First-principles data

ordered Mg₀.₇₅Hg₀.₂₅O (space group No. 31) by r2SCAN+SOC -> valence-band spin splitting 0.00 meV, magnitude of the conduction-band spin splitting 0.00 meV
ordered Ge₀.₃₁₂₅Si₀.₆₈₇₅ (space group No. 1), nitrogen dopant on a germanium site, site 1a at 0.0 0.87 0.37, in the growth that favours it most by r2SCAN with HSE06 band edges -> formation energy with the Fermi level at midgap 3.50 eV